DFT results

compound & symmetry & method & remark & result \\
\hline
orthorhombic RhPdCuSe4 & Imma & r²SCAN & - & volume of the conventional unit cell 560.3 Å³; number of formula units Z 4 \\
monoclinic IrCo3Ge4 & C2/m & MACE-MPA-0 (machine-learned potential) & - & volume of the unit cell 222.9 Å³; number of atoms in the cell 16 \\
cubic FeGe2TaO6 & Fm-3m & SevenNet-l3i5 (machine-learned potential) & - & conventional cell volume 488.2 Å³; number of formula units Z 4; volume per atom 12.20 Å³ \\
trigonal TiSnS4 & P3m1 & PBE+D3(BJ) & - & cell volume V (6 atoms) 123.5 Å³ \\
cubic Pt12Cr & Im-3 & SevenNet-l3i5 (machine-learned potential) & not the ground state & volume of the conventional unit cell (Z = 2) 413.2 Å³ \\
rhombohedral CrBr3 & R-3 & r2SCANh & - & unit cell volume (hexagonal axes) 677.5 Å³; number of formula units Z 6 \\
CsSrI3 & R-3 & HSE & - & unit cell volume (hexagonal axes, Z = 6) 1681 Å³ \\
triclinic Pb2Na3Cl8 & P-1 & GGA-PBEsol & - & unit cell volume 371.9 Å³; number of atoms in the cell 13; volume per atom 28.61 Å³ \\
SiGe7 & P-43m & Tersoff (force field) & - & volume of the conventional unit cell 178.2 Å³; number of formula units Z 1 \\
monoclinic MnNa2O3 & C2/m & r2SCAN+U & - & volume of the conventional unit cell 247.4 Å³; number of formula units Z 4; volume per atom 10.31 Å³ \\
monoclinic NbCo2BaN3 & P21/m & r²SCAN & - & volume of the conventional unit cell 966.7 Å³; number of formula units Z 10 \\
tetragonal Al3Cr & I4/mmm & GGA-PBEsol & - & cell volume (8 atoms) 113.1 Å³; volume per atom 14.13 Å³ \\
rhombohedral ZnNa4Sb2 & R-3m & r²SCAN & - & cell volume (hexagonal axes, 21 atoms) 673.6 Å³; volume per atom 32.08 Å³ \\
tetragonal SnGe3 & I-42d & HSE & - & unit-cell volume 411.0 Å³; number of formula units Z 4; volume per atom 25.69 Å³ \\
monoclinic FeBi2O5 & P21 & r2SCAN+U+rVV10 & - & unit cell volume 647.0 Å³; number of atoms in the cell 48 \\
monoclinic OsRhSbTeS2 & P21 & r2SCAN+rVV10 & - & cell volume 221.0 Å³; number of formula units Z 2; volume per atom 18.42 Å³ \\
rhombohedral ZnHg6SeTe6 & R3m & GGA-PBE & - & unit cell volume (hexagonal axes, Z = 3) 1471 Å³; volume per atom 35.03 Å³ \\
monoclinic Zr5MgCe2N10 & Cm & r²SCAN & - & unit-cell volume (36 atoms) 462.2 Å³ \\
monoclinic Sn2InAlBa4As2 & Pm & PET-OMAD-S (machine-learned potential) & - & cell volume V 354.9 Å³; number of formula units Z 1 \\
hexagonal Pt2Ge & P63/mmc & rev-vdW-DF2 & - & conventional cell volume 95.83 Å³; number of atoms in the cell 6 \\
rhombohedral Cs2HBr & R-3m & r2SCAN+rVV10 & - & volume of the conventional unit cell (hexagonal axes, Z = 3) 466.8 Å³; volume per atom 38.90 Å³ \\
orthorhombic Hf4CO3 & Pmmm & MACE-MPA-0 (machine-learned potential) & - & volume of the unit cell 95.99 Å³; number of atoms in the cell 8; volume per atom 12.00 Å³ \\
triclinic NbBi24Sb7S48 & P1 & r2SCAN+rVV10 & - & unit cell volume (Z = 1) 2058 Å³ \\
Y2Au2Pb & P42/mnm & PET-OMat-S (machine-learned potential) & - & unit cell volume (Z = 4) 487.8 Å³; volume per atom 24.39 Å³ \\
monoclinic ordered Ti2Mo0.5W0.5NiSi4 & Cm & GGA-PBE & - & cell volume 459.3 Å³; number of atoms in the cell 32 \\
TbB4 & P4/mbm & revPBE & - & cell volume 207.4 Å³; number of atoms in the cell 20 \\
tetragonal CaSrLi2H6 & P4/mmm & r2SCAN+rVV10 & - & unit-cell volume 101.0 Å³; number of formula units Z 1 \\
monoclinic Zr3HfSi4 & Pm & GGA-PBE & - & unit cell volume 282.8 Å³; number of formula units Z 2 \\
WMo5Cr2N8 & Cm & MACE-MPA-0 (machine-learned potential) & doubtful & volume of the unit cell 306.3 Å³; number of formula units Z 2 \\
cubic GaCo4Fe3 & Im-3m & r²SCAN & - & cell volume 183.5 Å³; number of atoms in the cell 16 \\
monoclinic Ga2Sc2InYN6 & Cm & r²SCAN & - & unit-cell volume 299.1 Å³; number of formula units Z 2 \\
B3 BeS & - & PET-OMat-S+D3(BJ) (machine-learned potential) & - & unit cell volume (Z = 4) 111.8 Å³ \\